Simulation summary

| crystal | space group | functional | result |
|---|---|---|---|
| A15 Mo3Ga | Pm-3n | SevenNet-0 (machine-learned potential) | volume of the conventional unit cell (Z = 2) 123.7 Å³; volume per atom 15.46 Å³ |
| Ru2ZrAl | Fm-3m, cubic | DFT-r2SCAN | volume of the conventional unit cell 244.8 Å³; number of atoms in the cell 16 |
| MgCd3O4 | P3m1, trigonal | DFT-PBEsol | volume of the conventional unit cell 120.6 Å³; number of formula units Z 1 |
| BiSbTe3 | R3m, rhombohedral | PET-OMAD-S+D3(BJ) (machine-learned potential) | volume of the conventional unit cell (hexagonal axes, 15 atoms) 458.3 Å³ |
| Ti2Bi | I4/mmm, tetragonal | PET-MAD-S 1.6 (machine-learned potential) | volume of the conventional unit cell (Z = 4) 247.1 Å³; volume per atom 20.59 Å³ |
| C2Ge5Si5 | P3m1 | GFN1-xTB (tight binding) | volume of the conventional unit cell (12 atoms) 231.8 Å³ |
| Na2Al2SiAs | P4mm, tetragonal | PET-OMat-S (machine-learned potential) | volume of the conventional unit cell (Z = 1) 131.4 Å³ |
| HfZn2Al | P4/mmm, tetragonal | DFT-r2SCAN | volume of the conventional unit cell (Z = 1) 64.44 Å³ |
| SrMg2AsSb | P3m1 | DFT-PBEsol | volume of the conventional unit cell (5 atoms) 135.2 Å³ |
| K6AlAs2 | Ibam, orthorhombic | DFT-r2SCAN | volume of the conventional unit cell (36 atoms) 1753 Å³ |
| Li2CdSnS4 | I-42m, tetragonal | PBEsol+D3(BJ) | volume of the conventional unit cell (16 atoms) 342.8 Å³; volume per atom 21.42 Å³ |
| ScMgAu4 | C2/m, monoclinic | DFT-r2SCAN | volume of the conventional unit cell 216.2 Å³; number of atoms in the cell 12; volume per atom 18.02 Å³ |
| BaCa2Ti2H14 | I4/mmm, tetragonal | DFT-r2SCAN | volume of the conventional unit cell 367.8 Å³; number of formula units Z 2 |
| delafossite ScCuO2 | R-3m, rhombohedral | optB88-vdW | volume of the conventional unit cell (hexagonal axes, Z = 3) 155.4 Å³ |
| MgHgTe2 | P3m1 | r2SCAN+rVV10 | volume of the conventional unit cell 136.4 Å³; number of formula units Z 1; volume per atom 34.10 Å³ |
| Mg3ZnSi2S8 | R-3m, rhombohedral | PET-OMat-S (machine-learned potential) | volume of the conventional unit cell (hexagonal axes, 42 atoms) 793.1 Å³ |
| In(OH)2F·H2O | P21 | r2SCAN+rVV10 | volume of the conventional unit cell 150.7 Å³; number of formula units Z 2 |
| Be4BO4N | Cmc21 | DFT-PBE | volume of the conventional unit cell (40 atoms) 271.2 Å³ |
| Ca2LaIr | Amm2, orthorhombic | r2SCAN+rVV10 | volume of the conventional unit cell 263.0 Å³; number of atoms in the cell 8 |
| nickel sulfate | Cmcm, orthorhombic | DFT-r2SCAN | volume of the conventional unit cell 255.1 Å³; number of atoms in the cell 24 |
| NaGdSe2 | R-3m, rhombohedral | DFT-r2SCAN | volume of the conventional unit cell (hexagonal axes, 12 atoms) 313.6 Å³ |
| Ag4Hg3Sn2Se9 | P1, triclinic | HSE06+D3 | volume of the conventional unit cell 474.7 Å³; number of atoms in the cell 18 |
| Ca2TiPbO6 | P4/mmm, tetragonal | DFT-PBE | volume of the conventional unit cell (Z = 1) 137.1 Å³; volume per atom 13.71 Å³ |
| CaPdH6 | R-3m, rhombohedral | PET-MAD-S 1.6 (machine-learned potential) | volume of the conventional unit cell (hexagonal axes, Z = 3) 222.1 Å³ |
| Ir3Si2Al | P4/mmm, tetragonal | DFT-HSE06 | volume of the conventional unit cell (Z = 1) 79.13 Å³ |
| ThSiTe | I4/mmm, tetragonal | DFT-r2SCAN | volume of the conventional unit cell 322.9 Å³; number of atoms in the cell 12 |
| HfCu2P2 | P-3m1 | DFT-r2SCAN | volume of the conventional unit cell 75.80 Å³; number of formula units Z 1 |
| titanium oxyfluoride | P3121, trigonal | DFT-PBEsol | volume of the conventional unit cell (12 atoms) 166.1 Å³ |
| Ba3NbSn2O9 | P-3m1 | DFT-HSE06 | volume of the conventional unit cell 218.0 Å³; number of formula units Z 1 |
| PbMgSn2SeS3 | Cm | DFT-PBEsol | volume of the conventional unit cell 379.0 Å³; number of formula units Z 2 |
| potassium nitrate | R-3m, rhombohedral | r2SCAN+rVV10 | volume of the conventional unit cell (hexagonal axes, 30 atoms) 450.3 Å³ |
| LaLu2Zn | P4mm, tetragonal | DFT-HSE06 | volume of the conventional unit cell 114.6 Å³; number of atoms in the cell 4 |